| Compound | Symmetry | Theory | Unit cell volume (20 atoms) [Å³] | Volume per atom [Å³] |
|---|---|---|---|---|
| Pd3Te2 | Cmcm | GGA-PBEsol | 383.4 | 19.17 |